First-principles data

When BaGaAlSe4 (P4/nbm) (at 300 K) is calculated with r²SCAN+rVV10, the lattice thermal conductivity along the a axis within a single 100 nm grain is 1.3 W m-1 K-1, the lattice thermal conductivity κL of an individual 100 nm crystallite along the b axis is 1.3 W m-1 K-1 and the κL ∥ c (within one 100 nm grain) is 3.3 W m-1 K-1. We ran r²SCAN+rVV10 on AgAuO2H2 (P1) and found that its density ρ is 8.36 g/cm3, its decomposition energy ΔEd (compound minus competing phases) is 57 meV per atom, its E_coh is 3.46 eV atom⁻¹ and its DOS at EF is 0.07 per eV per atom. We ran r2SCAN on Mo2N on diamond(110) and found that its interfacial energy γ is 3.52 J/m2. We ran r2SCAN on Co7Fe (Fm-3m) (remark: metallic, and in good metals electrons carry most of the heat) and found that its Pugh's ductility index (B/G) is 2.24, its vl is 6.08 km/s, its speed of sound (transverse waves) is 3.21 km/s, its Debye-averaged speed of sound is 3.59 km/s, its Debye temp. is 482 K and its amorphous limit of the lattice thermal conductivity is 1.4 W m-1 K-1. We ran GFN1-xTB (tight binding) on ordered In0.25Ga0.25Al0.5P (R3m) and found that its volume per atom is 22.7 A^3/atom. We ran r2SCAN on Y6CdSi2S14 (P3) and found that its energy above hull (E_hull) is 10 meV per atom, its E_coh is 5.16 eV atom⁻¹ and its density ρ is 3.95 g/cm3. When C10H10AuCl5N2 (Ibam) is calculated with r²SCAN+rVV10, the E_f is -0.23 eV atom⁻¹. When GaAuCuSc (F-43m) is calculated with r2SCAN, the interband contribution to ε2 at 3 eV is 9.2 and the interband contribution to ε2 at 5 eV is 9.4. When Ti2ZrBa3O9 (P-3m1) is calculated with r²SCAN + spin-orbit coupling, the hole-band spin splitting is 0.00 meV, the valence-band spin-splitting coefficient α is 0.00 eV Å, the conduction-band spin splitting is 0.00 meV and the SOC-induced spin-splitting parameter α (conduction band) is 0.00 eV Å. We ran r2SCAN on RbNp2F7 (Cmmm) and found that its energy above hull (E_hull) is 128 meV per atom, its E_coh is 5.41 eV atom⁻¹ and its density ρ is 5.71 g/cm3. We ran r2SCAN on Mg5Ag4Zn (P4/mmm) and found that its volume per atom is 17.9 A^3/atom. When C7H6K3N3O4PbS3 (P21/m) is calculated with HSE06, the theoretical bandgap is 4.72 eV. We ran r²SCAN+rVV10 on Zn2HgK2Se4 (C2/m) and found that its electron effective mass along b is 0.48 mₑ, its effective mass of electrons along the crystallographic c axis is 0.72 mₑ and its effective mass of electrons normal to the (100) plane is 11 mₑ. We ran r²SCAN+rVV10 on a-Ta2O5-Bi2O3-TiO2 (31.8 mol% Bi2O3 and 18.2 mol% TiO2, balance Ta2O5) (remark: a learned potential made the glass) and found that its density ρ is 7.752 g/cm3, its elastic modulus (E) is 74.386 GPa, its average cation coordination number is 5.741, its average bond distance is 2.093 Å and its per-atom formation energy is -2.599 eV atom⁻¹. We ran r2SCAN on InCu8Mg3 (P3m1) and found that its elastic constant C11 is 165 GPa, its elastic constant C12 is 88.8 GPa, its elastic constant C13 is 72.6 GPa, its elastic constant C33 is 184 GPa, its elastic constant C44 is 32.3 GPa and its elastic constant C14 is -0.9 GPa. When alpha-HIO3 is calculated with r²SCAN+rVV10 and r²SCAN (remark: signs depend on the cell's orientation), the piezoelectric coefficient d14 is -25.4 pC/N, the piezoelectric coefficient d25 is -19.9 pC/N and the piezoelectric coefficient d36 is -33.6 pC/N. We ran r²SCAN+rVV10 shifted to the HSE06 gap on C6H14Cl2N8Sn (P21/c) and found that its n (λ = 589 nm, E at 36° to a) is 1.69, its refractive index nb at 589 nm is 1.70 and its RI at 589 nm (14° from the c axis) is 1.79. When MgNi2AsO6 (P1) (at 300 K) is calculated with r²SCAN+U, the percentage ratio of third-order to harmonic forces under classical thermal sampling is 13, the Γ_4ph as a percentage of Γ_total for heat-carrying phonons is 3 and the wave-like tunneling share of κL in percent is 2. We ran r²SCAN+rVV10 on a neutral Se interstitial in Ag3RbSe2 (P-3m1) (cell size N_atoms = 36) and found that its net spin magnetic moment per cell is 1.944 Bohr magnetons and its maximum atom-resolved spin moment is 0.629 Bohr magnetons. When NbCa5N5 (Cm) is calculated with r2SCAN, the refractive index for light polarized at θ = 83° from z and φ = 0° from x is 2.359, the refractive index for polarisation parallel to the b-axis is 2.370 and the refractive index for light polarized at θ = 7° from z and φ = 180° from x is 2.502. When O on N's site next to P on Si's site in beta-Si3N4 (P63/m) is calculated with HSE06 (remark: some electrons of O_N–P_Si(-4) may be the host's own; O_N–P_Si(-4) may not be converged), the (−2/−4) thermodynamic transition level above the valence band edge is 5.41 eV and the (−2/−4) thermodynamic transition level below the conduction band edge is 0.36 eV. We ran r²SCAN+rVV10 on C30H24CdN4O8 (P-1) and found that its volume per atom is 9.8 A^3/atom. When C30H38S12 (P-1) is calculated with r²SCAN+rVV10, the electron effective mass mn* (density of states) is 6.1 mₑ, the CB effective density of states at 300 K is 3.8e+20 cm⁻³, the energy of the next conduction band above the lowest one is 0.19 eV, the effective hole mass is 8.0 mₑ, the density-of-states mass md* for holes is 6.3 mₑ and the Nv at 300 K is 4e+20 cm⁻³. We ran r2SCAN on PaCr2RbO8 (C2/m) and found that its volume per atom is 18.7 A^3/atom.